First-principles data

Calculations on Bi2Te2Se in R-3m with AMSET without the carriers' screening of phonons (r²SCAN's bands fitted to HSE06's, with spin-orbit coupling) yield a thermoelectric power from AMSET for 10¹⁹ holes/cm³ at 600 K of 326 uV/K, a polar optical phonon scattering rate of holes in the pure crystal at 600 K of 90.2 per ps, a fraction of hole scattering due to polar phonons in the pure crystal at 600 K of 72 % and an AMSET electrical conductivity at 600 K for a hole concentration of 10¹⁹ cm⁻³ of 133 S/cm. Calculations on SrAlSiN3 in Cc (temperature: 600, bands: hse06, carriers: holes, doping: 19) with AMSET without the carriers' screening of phonons (r²SCAN's bands fitted to HSE06's, with spin-orbit coupling) yield a thermoelectric power from AMSET for 10¹⁹ holes/cm³ at 600 K of 373 uV/K, a (S²σ)_max for hole doping (AMSET, T = 600 K) of 3.0 μW/(cm K²), a doping-optimised p-type AMSET power factor along the most favourable axis at 600 K of 5.9 μW/(cm K²), a best-to-worst-axis S²σ ratio at 600 K from AMSET, at the hole concentration that maximises the best-axis S²σ of 3.8 and a peak p-type ZT at 600 K with an assumed lattice thermal conductivity of 0.16. With AMSET without the carriers' screening of phonons (r²SCAN's bands fitted to HSE06's, with spin-orbit coupling), we obtain for LaY3Rh3PtSbTe3 in Amm2 (temperature: 600, bands: hse06, carriers: holes, doping: 19) a thermoelectric power from AMSET for 10¹⁹ holes/cm³ at 600 K of 277 uV/K, a (S²σ)_max for hole doping (AMSET, T = 600 K) of 32.8 μW/(cm K²), a doping-optimised p-type AMSET power factor along the most favourable axis at 600 K of 36.7 μW/(cm K²), a best-to-worst-axis S²σ ratio at 600 K from AMSET, at the hole concentration that maximises the best-axis S²σ of 1.3 and a peak p-type ZT at 600 K with an assumed lattice thermal conductivity of 1.02. Calculations on CoPSe in Pbca (temperature: 600, carriers: holes, doping: 19) with AMSET, without screening, in r²SCAN with spin-orbit coupling yield a thermoelectric power from AMSET for 10¹⁹ holes/cm³ at 600 K of 424 uV/K.